Calculated properties

r²SCAN+rVV10 run on InSbTe3 (space group P21/m) finished: ratio of bulk modulus to shear modulus = 1.98, longitudinal speed of sound = 2.81 km/s, transverse wave speed c_T = 1.55 km/s, Debye sound velocity v_D = 1.72 km/s, T_D = 161 K, minimum lattice contribution to the thermal conductivity = 0.32 W/(m K)
r²SCAN+rVV10 run on Ba3Bi2F (space group Cmcm) (remark: metallic, and in good metals electrons carry most of the heat) finished: ratio of bulk modulus to shear modulus = 1.85, longitudinal speed of sound = 2.97 km/s, transverse wave speed c_T = 1.67 km/s, Debye sound velocity v_D = 1.86 km/s, T_D = 168 K, minimum lattice contribution to the thermal conductivity = 0.32 W/(m K)
r²SCAN run on Ga2Mg2Zn (space group Amm2) (remark: metallic, and in good metals electrons carry most of the heat) finished: ratio of bulk modulus to shear modulus = 2.67, longitudinal speed of sound = 4.32 km/s, transverse wave speed c_T = 2.16 km/s, Debye sound velocity v_D = 2.42 km/s, T_D = 276 K, minimum lattice contribution to the thermal conductivity = 0.70 W/(m K)
r²SCAN run on B4ScW3 (space group Pmm2) (remark: metallic, and in good metals electrons carry most of the heat) finished: ratio of bulk modulus to shear modulus = 1.33, longitudinal speed of sound = 6.70 km/s, transverse wave speed c_T = 4.10 km/s, Debye sound velocity v_D = 4.53 km/s, T_D = 610 K, minimum lattice contribution to the thermal conductivity = 1.7 W/(m K)
r²SCAN+U run on orthorhombic CrDyO3 finished: ratio of bulk modulus to shear modulus = 1.97, longitudinal speed of sound = 6.65 km/s, transverse wave speed c_T = 3.66 km/s, Debye sound velocity v_D = 4.08 km/s, T_D = 547 K, minimum lattice contribution to the thermal conductivity = 1.6 W/(m K)
r²SCAN run on Al3Co2Si (space group Fd-3m) (remark: metallic, and in good metals electrons carry most of the heat) finished: ratio of bulk modulus to shear modulus = 1.54, longitudinal speed of sound = 7.81 km/s, transverse wave speed c_T = 4.61 km/s, Debye sound velocity v_D = 5.10 km/s, T_D = 655 K, minimum lattice contribution to the thermal conductivity = 1.8 W/(m K)
r²SCAN run on La4O8Si (space group Pnma) finished: ratio of bulk modulus to shear modulus = 2.68, longitudinal speed of sound = 5.50 km/s, transverse wave speed c_T = 2.75 km/s, Debye sound velocity v_D = 3.08 km/s, T_D = 368 K, minimum lattice contribution to the thermal conductivity = 0.99 W/(m K)
r²SCAN run on Ga3Ir4La2Sb (space group P-4m2) (remark: metallic, and in good metals electrons carry most of the heat) finished: ratio of bulk modulus to shear modulus = 3.79, longitudinal speed of sound = 4.09 km/s, transverse wave speed c_T = 1.81 km/s, Debye sound velocity v_D = 2.04 km/s, T_D = 225 K, minimum lattice contribution to the thermal conductivity = 0.59 W/(m K)